Calculated properties

At the rSCAN level, Cs2PtC2 in P-3m1 shows a conventional cell volume (5 atoms) of 146.6 Å³.

According to MACE-MPA-0 (machine-learned potential), Ni4ZnO5 in C2/m (remark: not the ground state) has a volume of the unit cell (Z = 2) of 194.2 Å³.